## Cs2CdGeI6 (Amm2)
r²SCAN results
mass density: 4.63 g/cm³
E_hull (compound itself excluded from the hull): 26 meV per atom
atomisation energy per atom: 2.42 eV atom⁻¹

## intermetallic GdFeNi4 (P-6m2, no. 187)
r²SCAN results
mass density: 9.02 g/cm³
E_hull (compound itself excluded from the hull): 41 meV per atom
atomisation energy per atom: 4.76 eV atom⁻¹
total DOS at the Fermi energy: 0.72 per eV per atom

## scandium borate (R32, no. 155)
PBE results
mass density: 3.31 g/cm³
atomisation energy per atom: 6.90 eV atom⁻¹
experiment: ScBO3 (calcite type, R-3c): density 3.45 g/cm³

## K2FeF5 (C2/m)
PBE results
mass density: 2.98 g/cm³
E_hull (compound itself excluded from the hull): -7 meV per atom
atomisation energy per atom: 4.13 eV atom⁻¹
experiment: K2FeF5 (orthorhombic, Pn2_1a, Pna21): density 3.16 g/cm³ (measured density)